DFT results

| Formula | Symmetry | Functional | Computed bandgap [eV] |
|---|---|---|---|
| RbGe2N2I3 | #59 | HSE06 | 0.00 |